First-principles data

Q: What does r2SCAN+U give for Mg6ZnFeO8 [Cmmm]?
A: The Zn-site Vzz is -0.88 ×10²¹ V/m², the EFG asymmetry parameter η at the Zn site is 0.05, the magnitude of e²qQ/h at the Zn site is 2.59 MHz, the highest-frequency Zn NQR line is 0.776 MHz, the Fe-site Vzz is 19.8 ×10²¹ V/m² and the EFG asymmetry parameter η at the Fe site is 0.11.

Q: What does r2SCAN meta-GGA give for MoBe2C2 [P63/mmc, no. 194]?
A: The formation energy from the elements is -0.24 eV atom⁻¹.

Q: What does r2SCAN meta-GGA give for inverse Heusler Fe2CuAl?
A: The Fe 3d projected DOS at the Fermi level (states/eV per Fe atom) is 0.56, the Cu 3d projected DOS at the Fermi level (states/eV per Cu atom) is 0.17 and the Al 3p projected DOS at the Fermi level (states/eV per Al atom) is 0.29.

Q: What does HSE06 hybrid DFT give for Na2Mg5(PO4)4 [P-1, no. 2]?
A: The calculated bandgap is 7.02 eV.

Task: estimate the r2SCAN+rVV10 result for the P-31c Ti6O (0001)/Pm-3m Ni3Ge (111) interface.
Answer: interface separation energy 4.93 J m⁻², shortest film–substrate distance 2.36 Å and Φ(Ti6O) − Φ(Ni3Ge) -0.237 eV

Task: estimate the r2SCAN meta-GGA result for MgRu2Ge [Cmcm, no. 63].
Answer: energy width ΔE of the hyperbolic window 0.00 eV and ⟨ε2^inter⟩ (800–2500 nm) 31

Q: What does r2SCAN, from the Fermi surface give for Zr2TiN [Immm, no. 71]?
A: The average unscreened plasma frequency is 3.52 eV.

Q: What does r2SCAN+rVV10 give for In2BiTe [Cmcm, no. 63]?
A: The per-atom electron population of the occupied In(5s) states is 1.3, the normalized first moment of the occupied In 5s projected density of states about EF is -5.03 eV, the per-atom electron population of the occupied In(5p) states is 1.6, the per-atom electron population of the occupied Bi(6s) states is 1.7, the normalized first moment of the occupied Bi 6s projected density of states about EF is -10.85 eV and the per-atom electron population of the occupied Bi(6p) states is 3.3.

Task: estimate the AM05+SOC result for FeCoPt2 [P4/mmm].
Answer: net magnetization 1.35 μ_B/atom

Task: estimate the r2SCAN meta-GGA result for an interstitial O atom paired with Sb on a lattice site in diamond cubic elemental silicon.
Answer: binding energy (Sb_{Si}[+1] + O_{i}[0] -> (Sb_{Si}–O_{i})[+1], positive means attraction) -0.03 eV

Task: estimate the HSE06 hybrid DFT result for ordered K0.5Na1.5AgSb [Pm, no. 6].
Answer: calculated bandgap 1.10 eV

Q: What does r2SCAN meta-GGA give for SrNi3Cu9 [C2/m, no. 12]?
A: The Im ε_inter at ħω = 3 eV is 11 and the Im ε_inter at ħω = 5 eV is 5.3.

Task: estimate the r2SCAN+rVV10 result for Na2NpTe3 [C2/m, no. 12].
Answer: electron effective mass for density of states calculations 14 m_0, effective DOS Nc (T = 300 K) 1.3e+21 per cm³, energy separation to the next conduction band of the same spin 0.02 eV, effective hole mass 4.8 m_0, mdh* 6.6 m_0 and effective density of states in the valence band at 300 K 4.3e+20 per cm³

Task: estimate the r2SCAN meta-GGA result for CaNiAl2 [Cmcm, no. 63].
Answer: plasma frequency 4.63 eV, Fermi-surface rms average of vF 5.83 ×10⁵ m/s, ρλ 13.9 ×10⁻¹⁶ Ω m², min. plasma freq. 3.77 eV, largest principal value of ωp 5.13 eV and resistivity × MFP along the best axis 11.8 ×10⁻¹⁶ Ω m²

Q: What does r2SCAN meta-GGA give for SrPt [Cmcm, no. 63]?
A: The cell volume per atom is 26.4 Å3/atom.

Task: estimate the r2SCAN meta-GGA result for Zr2TiPd4P4 [Pm] (remark: metallic, and in good metals electrons carry most of the heat).
Answer: Pugh ratio (K/G) 2.22, longitudinal acoustic velocity 5.81 km s⁻¹, transverse elastic wave velocity vt 3.08 km s⁻¹, average acoustic velocity 3.45 km s⁻¹, Debye temperature TD 405 K and minimum lattice thermal conductivity 1.0 W/m-K